DFT results

At the DFT-r2SCAN level, Pd2Cu5Ga (P4/mmm) (spin-orbit: if heavy) shows a ρ_ph(300 K) along the best-conducting direction (r2SCAN, SOC-corrected where applicable) of 5.75 μΩ·cm, a maximum-to-minimum directional resistivity ratio from r2SCAN with any spin-orbit coupling correction of 1.75, a Ziman resistivity ρ_e-ph at T = 77 K (r²SCAN plus SOC correction, if any) of 1.19 μΩ·cm, a temperature coefficient of the phonon-limited resistivity at 300 K (r2SCAN, with any spin-orbit correction) of 0.354 % per K, an electron momentum relaxation time at 300 K (Drude model) of 25.8 fs and an intraband plasma energy at the r2SCAN level of 5.32 eV.

According to DFT-r2SCAN, AlB2-type BaGa2 (spin-orbit: if heavy) has a ρ_ph(300 K) along the best-conducting direction (r2SCAN, SOC-corrected where applicable) of 63.53 μΩ·cm, a maximum-to-minimum directional resistivity ratio from r2SCAN with any spin-orbit coupling correction of 3.33, a Ziman resistivity ρ_e-ph at T = 77 K (r²SCAN plus SOC correction, if any) of 16.38 μΩ·cm, a temperature coefficient of the phonon-limited resistivity at 300 K (r2SCAN, with any spin-orbit correction) of 0.348 % per K, a Drude momentum relaxation time of electrons at 300 K in r2SCAN, with any spin-orbit coupling correction included of 6.9 fs and an intraband plasma energy at the r2SCAN level of 2.92 eV.

According to DFT-r2SCAN, TiNi2Cu (#59) has a ρ_ph(300 K) along the best-conducting direction (r2SCAN, SOC-corrected where applicable) of 10.40 μΩ·cm.

At the DFT-r2SCAN level, Pd5AgP (#123) (spin-orbit: if heavy) shows a ρ_ph(300 K) along the best-conducting direction (r2SCAN, SOC-corrected where applicable) of 9.10 μΩ·cm, a maximum-to-minimum directional resistivity ratio from r2SCAN with any spin-orbit coupling correction of 1.20, a Ziman resistivity ρ_e-ph at T = 77 K (r²SCAN plus SOC correction, if any) of 1.61 μΩ·cm, a temperature coefficient of the phonon-limited resistivity at 300 K of 0.362 % per K, a Drude momentum relaxation time of electrons at 300 K in r2SCAN, with any spin-orbit coupling correction included of 20.5 fs and a plasma frequency ω_p (r²SCAN, with any spin-orbit correction) of 4.97 eV.

At the DFT-r2SCAN level, Ni2ZnAl (Fm-3m) (spin-orbit: if heavy) shows a ρ_ph(300 K) along the best-conducting direction (r2SCAN, SOC-corrected where applicable) of 6.07 μΩ·cm, a maximum-to-minimum directional resistivity ratio from r2SCAN with any spin-orbit coupling correction of 1.00, a Ziman resistivity ρ_e-ph at T = 77 K (r²SCAN plus SOC correction, if any) of 0.99 μΩ·cm, a temperature coefficient of the phonon-limited resistivity at 300 K (r2SCAN, with any spin-orbit correction) of 0.363 % per K, a Drude momentum relaxation time of electrons at 300 K in r2SCAN, with any spin-orbit coupling correction included of 15.6 fs and a plasma frequency ω_p (r²SCAN, with any spin-orbit correction) of 7.19 eV.